Calculated properties

Within r2SCAN with HSE06 band edges, the Ta_i defect in tetragonal aluminum orthotantalate (AlTaO4) (I41md) (remark: further charges may be stable) is found to have a transition level below conduction band (+5/+4) of 1.08 eV, a transition level above valence band (+4/+2) of 3.39 eV, a transition level below conduction band (+4/+2) of 0.89 eV, a transition level above valence band (+2/+1) of 3.50 eV and a transition level below conduction band (+2/+1) of 0.78 eV.
monoclinic indium orthovanadate (InVO4) (C2/m) was studied in r2SCAN + spin-orbit coupling, where its valence spin splitting equals 0.00 meV, its valence spin splitting coefficient α equals 0.00 eV Å, its conduction spin splitting equals 0.00 meV and its conduction spin splitting coefficient α equals 0.00 eV Å.
Within r²SCAN, Ta5VSb2 (P-4m2) is found to have a states at Fermi level with spin-orbit coupling of 0.28 per eV per atom.
monoclinic CaCoF5 (P21/c) was studied in r2SCAN+U, where its energy above hull equals 14 meV/atom and its density equals 3.31 g/cm³.
Within r²SCAN, monoclinic Sr3Ir2Zn4 (C2/m) is found to have a plasma frequency of 3.11 eV, a rms Fermi velocity of 4.45 ×10⁵ m/s, a resistivity times mean free path of 24.0 ×10⁻¹⁶ Ω m², a lowest plasma frequency of 2.53 eV, a highest plasma frequency of 3.58 eV and a resistivity times mean free path along best axis of 18.7 ×10⁻¹⁶ Ω m².
Within r2SCAN+rVV10, monoclinic La6InTe5 (C2/m) is found to have a volume of 34.2 Å³ per atom.
Within r²SCAN, monoclinic Ti2CoPt (P2/m) is found to have a mean Bader basin volume (Ti) of 9.8 Å³, a mean Bader basin volume (Co) of 16.7 Å³ and a mean Bader basin volume (Pt) of 21.4 Å³.
Within r²SCAN, monoclinic Ca2TiO(PO4)2 (Cc) (remark: without LO-TO splitting) is found to have a highest zone-center phonon frequency of 1148 cm⁻¹.
orthorhombic Ni3Cu3Zn2 (Pmmm) was studied in r²SCAN, where its field gradient Vzz (Zn) equals 1.02 ×10²¹ V/m², its field gradient's asymmetry (Zn) equals 0.55, its quadrupole coupling size (Zn) equals 3.00 MHz and its highest NQR line (Zn) equals 0.854 MHz.
Within GFN1-xTB (tight binding), Pt7Ag (Fm-3m) (remark: without LO-TO splitting) is found to have a highest zone-center phonon frequency of 181 cm⁻¹.
Within r²SCAN, orthorhombic CdGa2O2 (Cmc21) is found to have a theoretical band gap of 0.44 eV.
monoclinic ScMg2Au8 (C2/m) was studied in r²SCAN, where its states at Fermi level with spin-orbit coupling equals 0.29 per eV per atom.